Simulation summary

We ran RPBE on the (102) surface of Cu3SbSe4 (space group I-42m) and found that its OH adsorption energy using the revised PBE functional of Hammer, Hansen and Nørskov is 0.69 eV, its OOH adsorption energy using the revised PBE functional of Hammer, Hansen and Nørskov is 4.13 eV and its difference in adsorption energies ΔΔE_ads(OH − OOH) at the RPBE level is -3.441 eV.
When ordered Hf0.25Zr0.75 (space group No. 191) (slab: large) is calculated with RPBE (remark: −2.15 eV on another face), the OH adsorption energy using the revised PBE functional of Hammer, Hansen and Nørskov is -1.909 eV.
We ran RPBE on the (001) surface of Sc9As5O5 (space group P4/n) and found that its OH adsorption energy using the revised PBE functional of Hammer, Hansen and Nørskov is -1.73 eV.